Simulation summary

crystal & symmetry & theory & result \\
\hline
C$_{12}$H$_{11}$N$_5$O & P2$_1$ & r2SCAN+rVV10 & unit cell volume (58 atoms) 551.6 Å³ \\
LiBeBi & P4/nmm & PBE & unit cell volume 115.2 Å³; number of atoms in the cell 6 \\
Pb2SiGe7 & Imm2 & r2SCAN & unit cell volume 514.7 Å³; number of atoms in the cell 20 \\
MgIn$_2$SiN$_4$ & I-42m & BLYP & unit cell volume 222.5 Å³; number of atoms in the cell 16; volume per atom 13.91 Å³ \\
Nb$_4$MoSe$_9$S & R3m & r2SCAN+rVV10 & unit cell volume (hexagonal axes, Z = 3) 979.6 Å³; volume per atom 21.77 Å³ \\
Ca$_3$Mg$_3$Te$_2$O$_{12}$ & R3 & r2SCAN & unit cell volume (hexagonal axes) 695.4 Å³; number of formula units Z 3; volume per atom 11.59 Å³ \\
Hf-Fe-Ir-In compound HfFeIrIn & F-43m & r2SCAN & unit cell volume 255.2 Å³; number of atoms in the cell 16 \\
Mo-Cr-Mn compound Mo$_2$CrMn$_3$ & R-3m & r2SCAN & unit cell volume (hexagonal axes, 18 atoms) 221.8 Å³ \\